rhombohedral Mg$_7$Ba$_6$ (No. 166) by r²SCAN → volume of the conventional unit cell (hexagonal axes, 39 atoms) 1519 Å³, volume per atom 38.95 Å³